Computed values

Ta2SrCl12 [I-42d]
functional: r2SCAN+rVV10
magnetic moment per formula unit: 0.00 μB

HgAuCs [Pnma]
functional: DFT (r2SCAN)
total magnetic moment: 0.00 μB per formula unit

Ti6Pd5Zn [Cmmm]
functional: DFT (r2SCAN)
magnetic moment: 0.00 μB per formula unit

Rh3Li3O8 [R-3m]
functional: DFT (r2SCAN)
remark: the magnetic order is undecided
total spin moment: 0.00 μB/formula unit

titania [P42/nnm]
functional: DFT (r2SCAN)
total magnetic moment: 0.00 μB per formula unit

CaGaSiN3 [Cm]
functional: hybrid DFT (HSE06)
total spin moment: 0.00 μB per formula unit

GdCrO4 [I41/amd]
functional: hybrid DFT (HSE06)
magnetic moment: 8.00 μB per formula unit

CdTi2 [P63/mmc]
functional: DFT (r2SCAN)
remark: another spin order may be lower
total spin moment: 2.12 μB per formula unit

Ta5Co [P2/m]
functional: DFT (r2SCAN)
remark: another spin order may be lower
total magnetic moment: 0.85 μB per formula unit

barium ruthenate [Cmcm]
functional: DFT (r2SCAN)
magnetic moment: 0.00 μB/formula unit

diboron tetrafluoride [P21/c]
functional: HSE06+D3
total spin moment: 0.00 μB per formula unit

CuSeS [P213]
functional: vdW-DF3-opt2
net magnetic moment: 0.00 μB per formula unit

AlPd2Fe2 [R-3m]
functional: r2SCAN+rVV10
remark: another spin order may be lower
net magnetic moment: 6.20 μB/formula unit

Cu2SiO3 [C2]
functional: DFT (r2SCAN)
magnetic moment per formula unit: 0.00 μB

WSeCl4 [I4]
functional: r2SCAN+rVV10
magnetic moment: 0.00 μB/formula unit

Sr3LaO4 [C2/m]
functional: DFT (r2SCAN)
total magnetic moment: 0.00 μB/formula unit

B32 sodium thallide
functional: DFT-PBEsol
net magnetic moment: 0.00 μB per formula unit

Be2ZnBaO4 [P-62c]
functional: DFT (r2SCAN)
total spin moment per formula unit: 0.00 μB

Cd2CuLuSe4 [Pnma]
functional: r2SCAN+rVV10
net magnetic moment: 0.00 μB per formula unit

FeMn2SbO6 [R3]
functional: r2SCAN+U
total magnetic moment: 5.0 μB per formula unit

ferric sulfide [R-3c]
functional: DFT (r2SCAN)
net moment m per formula unit: 0.00 Bohr magnetons

CsRbMnHgF6 [P42/mmc]
functional: DFT-PBEsol
remark: doubtful; another spin order may be lower
total spin moment: 4.88 μB per formula unit

AgSi2H2Br [P21/m]
functional: DFT (r2SCAN)
net moment m per formula unit: 0.00 Bohr magnetons

manganese thiogallate [P-3m1]
functional: DFT (LDA)
remark: not the ground state
magnetic moment: 4.86 μB per formula unit

NiPd6Co2 [Fmmm]
functional: DFT-PBEsol
magnetic moment per formula unit: 6.73 μB

Co2LaAs2 [I4/mmm]
functional: rSCAN
magnetic moment: 2.00 μB per formula unit

Ba2AlSi3 [R32]
functional: DFT (r2SCAN)
net magnetic moment: 0.00 μB/formula unit

RuGaAl [I4mm]
functional: DFT (r2SCAN)
net magnetic moment: 0.00 μB/formula unit

Ba4As3 [I-43d]
functional: DFT (r2SCAN)
total spin moment: 0.00 μB per formula unit

B2C18O4F12 [C2/c]
functional: DFT (r2SCAN)
total magnetic moment: 0.00 μB/formula unit

MnPd [P4/mmm]
functional: DFT (r2SCAN)
magnetic moment: 0.00 μB/formula unit

Al4PdEu [Pmma]
functional: PBE+U
magnetic moment per formula unit: 0.00 μB